Simulation summary

| crystal | space group | method | remark | result |
|---|---|---|---|---|
| cubic HoRh(110) on a hexagonal Si3N4(10-10) substrate | - | r2SCAN+rVV10 | this method failed a lab check: work of separation | work of separation 2.80 J/m² |
| rubidium rhodium oxide Rb4RhO5 | I4 | r2SCAN meta-GGA | - | energy above hull 4 meV/atom; cohesive energy 3.47 eV/atom; density 4.41 g/cm³ |